Computed values

- LaBi5Se4S4 (R-3m): r2SCAN+rVV10 density 6.81 g/cm³, energy above competing phases 174 meV/atom, cohesive energy 3.49 eV/atom, states at Fermi level 0.39 per eV per atom
- Cs6Ni3As2P4 (Cmcm): r2SCAN density 4.47 g/cm³, energy above competing phases 9 meV/atom, cohesive energy 3.06 eV/atom
- cubic strontium molybdenum trioxide (Pm3̄m, cubic): r2SCAN density 6.07 g/cm³, cohesive energy 5.81 eV/atom, states at Fermi level 0.285 per eV per atom; vs experimental value: density 6.127 g/cm³ (cubic perovskite, theoretical density)
- Ir3Ag7 (Cmmm): r2SCAN density 13.23 g/cm³, energy above competing phases 396 meV/atom, cohesive energy 3.75 eV/atom, states at Fermi level 0.52 per eV per atom
- Zr₃ON (C2/m, monoclinic), non-spin-polarized: r2SCAN+rVV10 density 7.04 g/cm³, cohesive energy 7.06 eV/atom, states at Fermi level 0.465 per eV per atom
- non-crystalline Ge₂₇S₂₂Se₂₀Te₃₁: r2SCAN+rVV10 (remark: a learned potential made the glass) density 4.340 g/cm³, Young's modulus 17.994 GPa, mean coordination 2.567, mean bond length 2.444 Å, formation energy -0.124 eV/atom
- a-B₁₅Fe₇₅Hf₁₀: r2SCAN (remark: a learned potential made the glass) density 8.601 g/cm³, formation energy 0.018 eV/atom
- a-Co₈₃Nb₆Ta₆Zr₅: r2SCAN (remark: a learned potential made the glass) density 9.49 g/cm³